Simulation summary

As measured, CdTe (sphalerite, F-43m) at ambient pressure has a band gap of 1.5 eV (at Γ). We ran DFT-r2SCAN on zinc-blende CdTe in F-43m (at 4.5 GPa) and found that its calculated smallest valence-to-conduction band gap at the same k-point is 1.453 eV.
When beta-PdBi<sub>2</sub> (compare: structure) is calculated with PBEsol against the same structure, the relative energy ΔE<sub>PBEsol</sub> referenced to the lower-energy structure reported for the trial is 42 meV per atom.